DFT results

| Compound | Symmetry | Method | Result |
|---|---|---|---|
| Al3O3(PO4) | R3m | DFT (r2SCAN) | electron DOS mass m$_{de}$ 0.44 m_0; effective density of states in the conduction band at room temperature 7.3e+18 per cm³; energy offset of the second conduction band from the first 3.29 eV; valence-band hole effective mass 3.0 m_0; m$_{dh}$* 6.7 m_0; N$_v$ at room temperature 4.3e+20 per cm³ |
| orthorhombic LiCuUS$_4$ | Imm2 | DFT (r2SCAN) | electron DOS mass m$_{de}$ 5.8 m_0; effective density of states in the conduction band at room temperature 3.5e+20 per cm³; ΔE to next CB (same spin) 0.09 eV; valence-band hole effective mass 1.5 m_0; m$_{dh}$* 1.9 m_0; N$_v$ at room temperature 6.4e+19 per cm³ |
| BaCoO2Cl | Cmcm | r2SCAN+U | electron DOS mass m$_{de}$ 4.8 m_0; effective density of states in the conduction band at room temperature 2.6e+20 per cm³; ΔE to next CB (same spin) 0.44 eV; valence-band hole effective mass 5.9 m_0; m$_{dh}$* 9.6 m_0; N$_v$ at room temperature 7.5e+20 per cm³ |
| monoclinic RbCu$_2$(CN)$_3$·H$_2$O | P2$_1$/c | r2SCAN+rVV10 | electron DOS mass m$_{de}$ 1.8 m_0; effective density of states in the conduction band at room temperature 6.1e+19 per cm³; energy offset of the second conduction band from the first 0.01 eV; valence-band hole effective mass 2.7 m_0; m$_{dh}$* 7.6 m_0; N$_v$ at room temperature 5.2e+20 per cm³ |
| monoclinic Na$_2$OsO$_5$(O$_2$) | P2$_1$ | DFT (r2SCAN) | electron DOS mass m$_{de}$ 5.0 m_0; effective density of states in the conduction band at room temperature 2.8e+20 per cm³; ΔE to next CB (same spin) 0.00 eV; energy offset to the CBM of the other spin channel 0.18 eV; valence-band hole effective mass 20 m_0; m$_{dh}$* 20 m_0 |
| monoclinic Rb$_2$CeTe$_3$ | C2/m | r2SCAN+rVV10 | electron DOS mass m$_{de}$ 31 m_0; effective density of states in the conduction band at room temperature 4.4e+21 per cm³; energy offset of the second conduction band from the first 0.00 eV; valence-band hole effective mass 3.5 m_0; m$_{dh}$* 11 m_0; N$_v$ at room temperature 9.3e+20 per cm³ |
| tetragonal GdCuOS | P4/nmm | DFT (r2SCAN) | electron DOS mass m$_{de}$ 0.39 m_0; effective density of states in the conduction band at room temperature 6.2e+18 per cm³; ΔE to next CB (same spin) 0.19 eV; valence-band hole effective mass 1.2 m_0; m$_{dh}$* 2.7 m_0; N$_v$ at room temperature 1.1e+20 per cm³ |
| Ca(OH)Br | P63mc | DFT (r2SCAN) | electron DOS mass m$_{de}$ 0.37 m_0; effective density of states in the conduction band at room temperature 5.7e+18 per cm³; energy offset of the second conduction band from the first 0.80 eV; valence-band hole effective mass 2.1 m_0; m$_{dh}$* 4.0 m_0; N$_v$ at room temperature 2e+20 per cm³ |
| monoclinic Mg$_3$Sc$_2$UN$_6$ | C2/m | DFT (r2SCAN) | electron DOS mass m$_{de}$ 4.3 m_0; effective density of states in the conduction band at room temperature 2.3e+20 per cm³; energy offset of the second conduction band from the first 0.61 eV; valence-band hole effective mass 1.9 m_0; m$_{dh}$* 3.6 m_0; N$_v$ at room temperature 1.7e+20 per cm³ |
| Rb2Zn(CO3)2 | C2/m | DFT (r2SCAN) | electron DOS mass m$_{de}$ 1.1 m_0; effective density of states in the conduction band at room temperature 2.9e+19 per cm³; energy offset of the second conduction band from the first 1.48 eV; valence-band hole effective mass 2.2 m_0; m$_{dh}$* 6.3 m_0; N$_v$ at room temperature 4e+20 per cm³ |
| Li2TlIO6 | R3 | DFT (r2SCAN) | electron DOS mass m$_{de}$ 0.46 m_0; effective density of states in the conduction band at room temperature 7.7e+18 per cm³; energy offset of the second conduction band from the first 4.18 eV; valence-band hole effective mass 2.8 m_0; m$_{dh}$* 7.5 m_0; N$_v$ at room temperature 5.2e+20 per cm³ |
| Cs$_2$NaYbBr$_6$ double perovskite | - | r2SCAN+rVV10 | electron DOS mass m$_{de}$ 9.3 m_0; effective density of states in the conduction band at room temperature 7.1e+20 per cm³; ΔE to next CB (same spin) 4.86 eV; valence-band hole effective mass 2.0 m_0; m$_{dh}$* 5.6 m_0; N$_v$ at room temperature 3.3e+20 per cm³ |
| orthorhombic yttrium sulfide (Y$_2$S$_3$) | Pnma | DFT (r2SCAN) | electron DOS mass m$_{de}$ 0.48 m_0; effective density of states in the conduction band at room temperature 8.5e+18 per cm³; energy offset of the second conduction band from the first 0.82 eV; valence-band hole effective mass 0.80 m_0; m$_{dh}$* 0.86 m_0; N$_v$ at room temperature 2e+19 per cm³ |
| Sn2(PO4)2(SO4) | Cc | DFT (r2SCAN) | electron DOS mass m$_{de}$ 0.55 m_0; effective density of states in the conduction band at room temperature 1e+19 per cm³; energy offset of the second conduction band from the first 0.72 eV; valence-band hole effective mass 4.3 m_0; m$_{dh}$* 4.8 m_0; N$_v$ at room temperature 2.6e+20 per cm³ |
| rhombohedral Ac$_6$NpO$_{12}$ | R-3 | DFT (r2SCAN) | electron DOS mass m$_{de}$ 19 m_0; effective density of states in the conduction band at room temperature 2.1e+21 per cm³; ΔE to next CB (same spin) 0.00 eV; energy offset to the CBM of the other spin channel 0.09 eV; m$_{dh}$* 16 m_0; N$_v$ at room temperature 1.6e+21 per cm³ |
| monoclinic LaMoN$_3$ | C2/c | DFT (r2SCAN) | electron DOS mass m$_{de}$ 4.8 m_0; effective density of states in the conduction band at room temperature 2.7e+20 per cm³; energy offset of the second conduction band from the first 0.11 eV; valence-band hole effective mass 2.6 m_0; m$_{dh}$* 6.3 m_0; N$_v$ at room temperature 4e+20 per cm³ |
| orthorhombic Sc$_2$HfS$_5$ | Cmcm | DFT (r2SCAN) | electron DOS mass m$_{de}$ 1.4 m_0; effective density of states in the conduction band at room temperature 4.2e+19 per cm³; energy offset of the second conduction band from the first 0.08 eV; valence-band hole effective mass 0.55 m_0; m$_{dh}$* 0.84 m_0; N$_v$ at room temperature 1.9e+19 per cm³ |
| trigonal RbLiPbF$_6$ | P-31c | DFT (r2SCAN) | electron DOS mass m$_{de}$ 1.2 m_0; effective density of states in the conduction band at room temperature 3.5e+19 per cm³; energy offset of the second conduction band from the first 0.07 eV; valence-band hole effective mass 27 m_0; m$_{dh}$* 34 m_0; N$_v$ at room temperature 4.9e+21 per cm³ |
| Tl2PbCrCl6 | P-1 | r2SCAN+U+rVV10 | electron DOS mass m$_{de}$ 5.5 m_0; effective density of states in the conduction band at room temperature 3.3e+20 per cm³; ΔE to next CB (same spin) 0.87 eV; valence-band hole effective mass 4.1 m_0; m$_{dh}$* 3.9 m_0; N$_v$ at room temperature 1.9e+20 per cm³ |
| Ag2Ga2Te3Se | C2 | r2SCAN+rVV10 | electron DOS mass m$_{de}$ 0.090 m_0; effective density of states in the conduction band at room temperature 6.7e+17 per cm³; energy offset of the second conduction band from the first 1.41 eV; valence-band hole effective mass 0.39 m_0; m$_{dh}$* 0.46 m_0; N$_v$ at room temperature 7.8e+18 per cm³ |
| Sr8Ge3N4 | Cc | r2SCAN+rVV10 | electron DOS mass m$_{de}$ 0.17 m_0; effective density of states in the conduction band at room temperature 1.8e+18 per cm³; energy offset of the second conduction band from the first 0.68 eV; valence-band hole effective mass 0.98 m_0; m$_{dh}$* 1.8 m_0; N$_v$ at room temperature 6.3e+19 per cm³ |
| CaMg14VO16 | P4/mmm | r2SCAN+U | electron DOS mass m$_{de}$ 0.37 m_0; effective density of states in the conduction band at room temperature 5.6e+18 per cm³; ΔE to next CB (same spin) 1.42 eV; m$_{dh}$* 36 m_0; N$_v$ at room temperature 5.3e+21 per cm³; ΔE to next VB (same spin) 0.00 eV |
| SrGeO4H2 | I-42d | DFT (r2SCAN) | electron DOS mass m$_{de}$ 0.43 m_0; effective density of states in the conduction band at room temperature 7.1e+18 per cm³; energy offset of the second conduction band from the first 2.37 eV; valence-band hole effective mass 6.1 m_0; m$_{dh}$* 12 m_0; N$_v$ at room temperature 1.1e+21 per cm³ |
| triclinic C$_{14}$H$_8$CuF$_4$N$_4$O$_4$ | P-1 | r2SCAN+rVV10 | electron DOS mass m$_{de}$ 8.9 m_0; effective density of states in the conduction band at room temperature 6.6e+20 per cm³; ΔE to next CB (same spin) 1.17 eV; energy offset to the CBM of the other spin channel 1.23 eV; valence-band hole effective mass 10 m_0; m$_{dh}$* 9.0 m_0 |
| rhombohedral Ba$_2$BiAt | R-3m | r2SCAN+rVV10 | electron DOS mass m$_{de}$ 0.98 m_0; effective density of states in the conduction band at room temperature 2.4e+19 per cm³; energy offset of the second conduction band from the first 1.46 eV; valence-band hole effective mass 1.9 m_0; m$_{dh}$* 3.9 m_0; N$_v$ at room temperature 1.9e+20 per cm³ |
| arsenopyrite iron arsenic sulfide | - | DFT (r2SCAN) | electron DOS mass m$_{de}$ 2.9 m_0; effective density of states in the conduction band at room temperature 1.2e+20 per cm³; energy offset of the second conduction band from the first 0.39 eV; valence-band hole effective mass 2.6 m_0; m$_{dh}$* 9.0 m_0; N$_v$ at room temperature 6.8e+20 per cm³ |
| orthorhombic Y$_3$SbO$_7$ | Cmcm | DFT (r2SCAN) | electron DOS mass m$_{de}$ 0.58 m_0; effective density of states in the conduction band at room temperature 1.1e+19 per cm³; energy offset of the second conduction band from the first 1.36 eV; valence-band hole effective mass 1.6 m_0; m$_{dh}$* 1.9 m_0; N$_v$ at room temperature 6.3e+19 per cm³ |
| orthorhombic Cs$_2$PbTa$_2$O$_7$ | Imm2 | DFT (r2SCAN) | electron DOS mass m$_{de}$ 1.8 m_0; effective density of states in the conduction band at room temperature 6e+19 per cm³; energy offset of the second conduction band from the first 0.04 eV; valence-band hole effective mass 1.9 m_0; m$_{dh}$* 3.3 m_0; N$_v$ at room temperature 1.5e+20 per cm³ |
| monoclinic Li$_5$ReO$_6$ | C2/m | DFT (r2SCAN) | electron DOS mass m$_{de}$ 2.9 m_0; effective density of states in the conduction band at room temperature 1.2e+20 per cm³; energy offset of the second conduction band from the first 0.25 eV; valence-band hole effective mass 2.8 m_0; m$_{dh}$* 7.9 m_0; N$_v$ at room temperature 5.5e+20 per cm³ |
| monoclinic AgSeCl$_5$ | C2/c | r2SCAN+rVV10 | electron DOS mass m$_{de}$ 5.0 m_0; effective density of states in the conduction band at room temperature 2.8e+20 per cm³; energy offset of the second conduction band from the first 0.10 eV; valence-band hole effective mass 1.4 m_0; m$_{dh}$* 3.2 m_0; N$_v$ at room temperature 1.4e+20 per cm³ |
| triclinic C$_{30}$H$_{32}$N$_2$O$_8$ | P-1 | r2SCAN+rVV10 | electron DOS mass m$_{de}$ 13 m_0; effective density of states in the conduction band at room temperature 1.2e+21 per cm³; energy offset of the second conduction band from the first 0.83 eV; valence-band hole effective mass 8.3 m_0; m$_{dh}$* 9.8 m_0; N$_v$ at room temperature 7.7e+20 per cm³ |
| tetragonal Li$_2$CdNpF$_8$ | I-4 | DFT (r2SCAN) | electron DOS mass m$_{de}$ 34 m_0; effective density of states in the conduction band at room temperature 4.9e+21 per cm³; ΔE to next CB (same spin) 0.04 eV; energy offset to the CBM of the other spin channel 1.01 eV; m$_{dh}$* 29 m_0; N$_v$ at room temperature 4e+21 per cm³ |